In3AlAs3N (R3m) by PET-MAD-S 1.6 (machine-learned potential) -> unit cell volume (hexagonal axes) 561.5 Å³, number of formula units Z 3
KScHf2O6 (Amm2) by DFT (PBEsol) -> unit cell volume 273.4 Å³, number of formula units Z 2
Sc3PtO (Pm-3m) by vdW-DF3-opt2 -> cell volume 79.24 Å³, number of atoms in the cell 5, volume per atom 15.85 Å³
Ni2Mo3O8 (P6_3mc) by rev-vdW-DF2 -> unit-cell volume 281.6 Å³, number of formula units Z 2
BaBi4O9 (P2/c) by r2SCAN meta-GGA -> conventional cell volume (28 atoms) 444.6 Å³, volume per atom 15.88 Å³
Sc2HfAu (P4/mmm) by OFR2 -> conventional cell volume 83.29 Å³, number of formula units Z 1
CrTiN2 (R-3m) by r2SCAN meta-GGA -> unit cell volume (hexagonal axes) 110.0 Å³, number of atoms in the cell 12, volume per atom 9.170 Å³
Zn2Si (Fm-3m) by WC -> volume of the conventional unit cell (12 atoms) 197.3 Å³
SnSiO4 (P6_3mc) by DFT (PBE) -> cell volume 273.6 Å³, number of formula units Z 2
MgCu2SiS3Se (Cm) by SevenNet-0 (machine-learned potential) -> cell volume V (Z = 2) 316.4 Å³
Y2AlSi2 (Immm) by DFT (PBE) -> cell volume V 204.3 Å³, number of atoms in the cell 10
BiSc2Se5 (R-3m) by r²SCAN+rVV10 -> cell volume (hexagonal axes, Z = 3) 624.2 Å³
RbBrF (I4/mmm) by SevenNet-l3i5 (machine-learned potential) -> unit cell volume (Z = 4) 342.8 Å³
MgPbZn3S5 (R3m) by PET-MAD-S 1.6 (machine-learned potential) -> volume of the conventional unit cell (hexagonal axes) 677.3 Å³, number of formula units Z 3
Al4S4BrClI2 (P1) by rev-vdW-DF2 -> unit cell volume 331.7 Å³, number of formula units Z 1
MgSb2O6 (magnesium antimonate) (Pbcn) by HSE06 hybrid DFT -> unit cell volume (Z = 4) 405.4 Å³
NbWCo4 (F-43m) by SevenNet-l3i5 (machine-learned potential) -> cell volume 299.4 Å³, number of formula units Z 4
InGa5Sb6 (R3) by PET-MAD-S 1.6 (machine-learned potential) -> unit-cell volume (hexagonal axes, Z = 3) 1076 Å³
Ba3ZrTi2O9 (Pmm2) by SevenNet-0 (machine-learned potential) -> cell volume V 213.3 Å³, number of atoms in the cell 15
RbHgFeF6 (F-43m) by r²SCAN+U -> cell volume 606.6 Å³, number of atoms in the cell 36
Pb2SeTe (R3m) by r²SCAN+rVV10 -> unit cell volume (hexagonal axes) 482.9 Å³, number of formula units Z 3, volume per atom 40.24 Å³
MgSn (Pmmn) by DFT-LDA -> unit cell volume (Z = 2) 92.55 Å³, volume per atom 23.14 Å³
CdSiN2 (R3m) by PBE+D3 -> volume of the conventional unit cell (hexagonal axes) 147.7 Å³, number of formula units Z 3
TaNbRu3Co3 (P4mm) by rSCAN -> cell volume V (Z = 1) 105.6 Å³
LuN2 (Fm-3m) by DFT (PBEsol) -> unit cell volume 148.0 Å³, number of atoms in the cell 12
beta-divanadium nitride by DFT (PBEsol) -> cell volume V 92.45 Å³, number of formula units Z 3
BeHg3S4 (P-43m) by r2SCAN meta-GGA -> conventional cell volume (Z = 1) 180.8 Å³
BaPd2Ga (Pmmn) by r²SCAN+rVV10 -> unit cell volume 185.4 Å³, number of formula units Z 2
HfMnCuRh (F-43m) by r2SCAN meta-GGA -> unit cell volume 248.1 Å³, number of formula units Z 4
Co2Sn3Pb (Fmm2) by HISS+SOC -> conventional cell volume 429.6 Å³, number of formula units Z 4
Hf3HgC2 (P6_3/mmc) by r2SCAN meta-GGA -> conventional cell volume 187.9 Å³, number of atoms in the cell 12, volume per atom 15.66 Å³
WTa5C6 (C222) by HSE06 hybrid DFT -> unit-cell volume (Z = 2) 327.2 Å³, volume per atom 13.63 Å³